DFT results

1. tetragonal Cs4NpF10 in #87: r²SCAN+U energy above hull 0.0 meV/atom, density 4.52 g/cm³
2. orthorhombic Sc3PS2 in #71: DFT (r2SCAN) interband ε2 (0.5 eV) 14, interband ε2 (0.75 eV) 13, interband ε2 (1 eV) 4.0, interband ε2 (1.25 eV) 2.3, interband ε2 (1.5 eV) 1.8, interband ε2 (2 eV) 2.0
3. orthorhombic Rb2CrO4 in #62: DFT (r2SCAN) mean Bader basin volume (Rb) 25.3 Å³, mean Bader basin volume (Cr) 7.1 Å³, mean Bader basin volume (O) 18.0 Å³
4. rhombohedral LiLa2FeO6 in #148, uniaxially strained by -1.5% along [0001]: hybrid DFT (HSE06) (remark: not the ground state) net magnetic moment 0.30 μB/atom
5. trigonal Cs3SrZn2F9 in #164: DFT (r2SCAN) field gradient Vzz (Sr) -1.87 ×10²¹ V/m², field gradient's asymmetry (Sr) 0.00, quadrupole coupling size (Sr) 13.8 MHz, highest NQR line (Sr) 2.30 MHz, field gradient Vzz (Zn) 0.34 ×10²¹ V/m², field gradient's asymmetry (Zn) 0.00
6. orthorhombic LaRhGa4 in #51: DFT (r2SCAN) plasma frequency 2.55 eV, rms Fermi velocity 4.26 ×10⁵ m/s, resistivity times mean free path 36.7 ×10⁻¹⁶ Ω m², lowest plasma frequency 2.25 eV, highest plasma frequency 2.79 eV, resistivity times mean free path along best axis 28.4 ×10⁻¹⁶ Ω m²
7. La3In2 in Immm: SG4 density of states within about 0.2 eV of the Fermi level 0.853 states/eV per atom, shear modulus (Hill average) 22.63 GPa, Young's modulus (Hill average) 58.45 GPa, Poisson's ratio (Hill average) 0.291, longitudinal speed of sound in a polycrystal 3.308 km/s, transverse speed of sound in a polycrystal 1.794 km/s
8. rhombohedral Mg2AlBiO6 in #146, +1.6% biaxial strain parallel to (0001), zero out-of-plane strain: hybrid DFT (HSE06) calculated smallest direct gap 3.138 eV, energy relative to the unstrained cell 6.902 meV/atom, mean in-plane stress, positive in tension 6.664 GPa
9. Ba3ZnNb2O9 in P-3m1, O vacancy, site 6i at 0.17 0.83 0.68: r²SCAN with HSE06 band edges (remark: further charges may be stable) zero phonon line (hole capture at charge +1) 3.63 eV
10. monoclinic LaYO3 in #11: DFT (r2SCAN) rms displacement along one axis at 298 K (La) 0.075 Å, rms displacement along one axis at 298 K (Y) 0.072 Å, rms displacement along one axis at 298 K (O) 0.091 Å
11. La5Os2O12 in C2/m: DFT (r2SCAN) mean Bader basin volume (La) 18.9 Å³, mean Bader basin volume (Os) 11.2 Å³, mean Bader basin volume (O) 14.3 Å³
12. rhombohedral PbSi7C3Ge5 in #160, under 8 GPa pressure: DFT (r2SCAN) change in volume -7.080 %
13. C14 Laves phase TiCr2: DFT (r2SCAN) formation energy 0.10 eV/atom
14. tetragonal AuInSe2 in #121, conduction electrons: r²SCAN with spin–orbit coupling highest power factor over relaxation time (300 K) 6.5 ×10¹⁰ W/(m K² s), highest power factor over relaxation time (600 K) 19 ×10¹⁰ W/(m K² s), highest power factor over relaxation time (900 K) 32 ×10¹⁰ W/(m K² s)
15. K2Sr2UO6 in C2/m: r²SCAN with spin–orbit coupling valence spin splitting 0.00 meV, valence spin splitting coefficient α 0.00 eV Å, conduction spin splitting 0.00 meV, conduction spin splitting coefficient α 0.00 eV Å
16. trigonal Ni2Sn3 in #164: r²SCAN+rVV10 formation energy -0.02 eV/atom
17. tetragonal Mn3Pt in #115: DFT (r2SCAN) mean interband ε2 from 800 to 2500 nm 25
18. β-Al0.25Ga1.75O3/β-In0.25Ga1.75O3 on β-Al0.25Ga1.75O3(001): a dielectric-dependent hybrid with spin–orbit coupling (remark: this method failed a lab check: barrier for holes) hole barrier from the first layer into the second -0.004 eV
19. monoclinic CdSb2Se4 in #12: r²SCAN+rVV10 hole mass (along b) 0.46 m_e, hole mass (at 17° from c) 0.55 m_e, hole mass (at 17° from the normal to the bc plane) 1.1 m_e
20. tetragonal Y3Ag in #123: DFT (r2SCAN) reflectance (450 nm) 46 %, reflectance (550 nm) 49 %, reflectance (633 nm) 54 %, reflectance (650 nm) 54 %
21. tetragonal K8PbTe6 in #121: r²SCAN+rVV10 states at the Fermi level per eV per atom of its element (Pb 6s) 0.33, states at the Fermi level per eV per atom of its element (Pb 6p) 0.015, states at the Fermi level per eV per atom of its element (Te 5s) 0.007, states at the Fermi level per eV per atom of its element (Te 5p) 0.48
22. monoclinic Pd12Cu5Au in #12: DFT (r2SCAN) states at Fermi level with spin-orbit coupling 1.07 per eV per atom
23. BaCoRuO5 in P42/mmc: hybrid DFT (HSE06) calculated least direct gap 2.30 eV
24. CaMgSn2Se4 in P2/m: r²SCAN+rVV10 electrons per atom (filled shells, Sn 5s) 1.9, band centre from the valence band top (filled shells, Sn 5s) -6.19 eV, electrons per atom (filled shells, Sn 5p) 1.6, electrons per atom (filled shells, Se 4p) 5.0, band centre from the valence band top (filled shells, Se 4p) -3.34 eV